Ti$_4$Sb$_2$S$_{11}$ [P-1, triclinic] was studied in r2SCAN+rVV10, where its G equals 16 GPa and its elastic modulus (E) equals 40 GPa. vacancy-ordered double perovskite cesium hexachlorostannate was studied in r2SCAN, where its G equals 7 GPa and its elastic modulus (E) equals 17 GPa. OsAs$_2$Se [P1, triclinic] was studied in r2SCAN, where its G equals 92 GPa and its elastic modulus (E) equals 223 GPa. Within r2SCAN, Ca$_2$MgCu$_2$ [Immm, orthorhombic] is found to have a G of 18.1 GPa, an elastic modulus (E) of 47.4 GPa, a ν of 0.31, a D$_{calc}$ of 3.35 g cm⁻³, a modulus of hydrostatic compression of 41.3 GPa and a universal anisotropy factor A$_U$ of 0.76. Within r2SCAN, Ir$_2$Zn$_3$Sn$_2$ [P6$_3$/mmc, hexagonal] is found to have a G of 43.7 GPa, an elastic modulus (E) of 119 GPa, a ν of 0.36, a D$_{calc}$ of 11 g cm⁻³, a modulus of hydrostatic compression of 141 GPa and a universal anisotropy factor A$_U$ of 0.12. Cu$_3$Ge$_2$Si$_3$P$_6$ [I-43m, cubic] was studied in r2SCAN, where its G equals 56 GPa and its elastic modulus (E) equals 137 GPa. PrC6N9 [Cmcm] was studied in r2SCAN, where its G equals 15.1 GPa, its elastic modulus (E) equals 39.1 GPa, its ν equals 0.30, its D$_{calc}$ equals 2.38 g cm⁻³, its modulus of hydrostatic compression equals 22.3 GPa and its universal anisotropy factor A$_U$ equals 3.0. gallium(II) sulfide [R-3m, rhombohedral] was studied in r2SCAN+D4, where its G equals 22 GPa and its elastic modulus (E) equals 55 GPa.